DFT results

With r2SCAN meta-GGA, we obtain for Na3Tl5 (I4/mmm) a density of states at the Fermi energy including spin-orbit interaction of 0.41 per eV per atom.
Calculations on OsPr3 (Pnma, #62) with r2SCAN meta-GGA yield a density of states at the Fermi energy including spin-orbit interaction of 0.92 per eV per atom.
With r²SCAN+rVV10, we obtain for Rb5ZnO2Te (P4/mmm) a density of states at the Fermi energy including spin-orbit interaction of 0.10 per eV per atom.
Calculations on MgZn2-type Os2Gd with r2SCAN meta-GGA yield a density of states at the Fermi energy including spin-orbit interaction of 0.91 per eV per atom.
With r²SCAN+rVV10, we obtain for Sn3Se4 (C2/m, #12) a density of states at the Fermi energy including spin-orbit interaction of 0.37 per eV per atom.
With r2SCAN meta-GGA, we obtain for Ir3YGe2 (P6/mmm, #191) a density of states at the Fermi energy including spin-orbit interaction of 0.25 per eV per atom.
Calculations on Sn3PtCa3Ge2 (P-62m, #189) with r2SCAN meta-GGA yield a density of states at the Fermi energy including spin-orbit interaction of 0.33 per eV per atom.
Calculations on Sn2In3RuCa3 (P-62m, #189) with r2SCAN meta-GGA yield a density of states at the Fermi energy including spin-orbit interaction of 0.65 per eV per atom.
With r2SCAN meta-GGA, we obtain for Eu2CaSbO6 (P21/c, #14) a density of states at the Fermi energy including spin-orbit interaction of 1.04 per eV per atom.
With r2SCAN meta-GGA, we obtain for Ag4CuSn3Se8 (C2/m) a density of states at the Fermi energy including spin-orbit interaction of 0.29 per eV per atom.
Calculations on Sr2Ag3Au (Fmmm) with r2SCAN meta-GGA yield a density of states at the Fermi energy including spin-orbit interaction of 0.33 per eV per atom.
With r2SCAN meta-GGA, we obtain for Ba12Au6N (R-3) a density of states at the Fermi energy including spin-orbit interaction of 0.66 per eV per atom.